Calculated properties

Task: estimate the r²SCAN result for ScInCu₂O₄ [#10].
Answer: volume of the conventional unit cell 106.7 Å³ and number of atoms in the cell 8

Task: estimate the r2SCAN+rVV10 result for InAl2N3 [Cmc21].
Answer: volume of the conventional unit cell (24 atoms) 283.4 Å³

Q: What does r²SCAN give for RuNb15N20 [Cm]?
A: The volume of the conventional unit cell (Z = 2) is 806.4 Å³ and the volume per atom is 11.20 Å³.

Task: estimate the mBEEF result for HfZr2N [Cmmm].
Answer: volume of the conventional unit cell (8 atoms) 140.2 Å³ and volume per atom 17.52 Å³